Calculated properties

BiPt4Ag4 [I4/mmm, tetragonal] | PET-OMat-S (machine-learned potential) | unit cell volume (Z = 2) 317.8 Å³
InAlCd4Sr2Si2 [C2, monoclinic] | HSE06 | volume of the conventional unit cell 482.0 Å³ | number of formula units Z 2
CuMg2InSe4 [I-4] | r2SCAN | volume of the unit cell 407.2 Å³ | number of formula units Z 2
Heusler SnPd2Hf | PBEsol | cell volume 277.3 Å³ | number of formula units Z 4 | volume per atom 17.33 Å³
ZnSe [P4_2/mnm, tetragonal] | MACE-MPA-0+D3(BJ) (machine-learned potential) | cell volume (Z = 4) 191.8 Å³
ZrScLaMgO [Pmmm, orthorhombic] | PBEsol | cell volume V (5 atoms) 100.3 Å³ | volume per atom 20.07 Å³
Hg3As2I2 [C2/m, monoclinic] | rVV10 | unit cell volume (Z = 2) 457.8 Å³
LiGe3AsTe5 [R3m, rhombohedral] | r2SCAN+rVV10 | unit cell volume (hexagonal axes) 787.2 Å³ | number of atoms in the cell 30 | volume per atom 26.24 Å³
BeCd3S4 [I-42m, tetragonal] | r2SCAN | unit cell volume (16 atoms) 353.3 Å³
Al4Ru5Nb [P4/mmm, tetragonal] | LDA | unit cell volume (Z = 1) 135.3 Å³
ZnCuBaGe2 [I-4m2, tetragonal] | r2SCAN+SOC | cell volume V (10 atoms) 207.1 Å³
PdIr2Mg3Y2La [Amm2, orthorhombic] | r2SCAN | unit cell volume 385.7 Å³ | number of formula units Z 2 | volume per atom 21.43 Å³
LiClO2 [P4_2/ncm, tetragonal] | r2SCAN+rVV10 | volume of the conventional unit cell 218.6 Å³ | number of atoms in the cell 16 | volume per atom 13.66 Å³
Eu2OSe [R-3m, rhombohedral] | SevenNet-0 (machine-learned potential) | conventional cell volume (hexagonal axes) 267.8 Å³ | number of formula units Z 3
Rh2MoTaTi2 [P4mm, tetragonal] | PET-OMat-S (machine-learned potential) | conventional cell volume 94.91 Å³ | number of formula units Z 1 | volume per atom 15.82 Å³
Sb2SeTe2 [R3m, rhombohedral] | PET-OMat-S+D3(BJ) (machine-learned potential) | unit cell volume (hexagonal axes) 449.4 Å³ | number of formula units Z 3
Na2NiBr5 [I4mm] | MS1 | volume of the unit cell (Z = 2) 473.3 Å³ | volume per atom 29.58 Å³
Mg3MnTa2N6 [C2/m] | r2SCAN | unit cell volume 252.7 Å³ | number of atoms in the cell 24 | volume per atom 10.53 Å³
AlCuNiTi [P6_3mc, hexagonal] | HSE06 | cell volume V 107.8 Å³ | number of formula units Z 2 | volume per atom 13.47 Å³
Ru3Nb2Ti [P4/mmm, tetragonal] | MS-PBEl | conventional cell volume 91.64 Å³ | number of atoms in the cell 6
Pb2Cs4Cl4I3Br [Amm2, orthorhombic] | HSE06 | volume of the conventional unit cell 1249 Å³ | number of formula units Z 2
InAu5 [P4/mmm, tetragonal] | rMS-RPBEl | unit cell volume 108.2 Å³ | number of formula units Z 1
FeCm4OS6 [P6_3mc, hexagonal] | r2SCAN | cell volume V 488.9 Å³ | number of atoms in the cell 24
rock-salt LaAs [Fm-3m] | r2SCAN | volume of the conventional unit cell (8 atoms) 238.9 Å³